DFT results

| formula | space group | method | width of hyperbolic range [eV] | mean interband ε2 from 800 to 2500 nm |
|---|---|---|---|---|
| monoclinic Mg8PdSi2 | C2/m, no. 12 | DFT (r2SCAN) | 0.00 | 39 |
| hexagonal RhPd2Zn3Ga3 | P-62m, no. 189 | DFT (r2SCAN) | 0.00 | 36 |
| tetragonal Y2RuIr | P4/mmm, no. 123 | DFT (r2SCAN) | 0.00 | 31 |
| tetragonal Sr2Pt3CuGa4 | P-4m2, no. 115 | DFT (r2SCAN) | 0.00 | 43 |
| orthorhombic Ba2CuZn3 | Fmmm, no. 69 | DFT (r2SCAN) | 0.00 | 36 |
| ScMg5Pd2 | Immm | DFT (r2SCAN) | 0.00 | 48 |
| Rh | Cmcm | DFT (r2SCAN) | 0.00 | 106 |
| tetragonal AuGaAl | P4_2/mmc, no. 131 | DFT (r2SCAN) | 0.00 | 12 |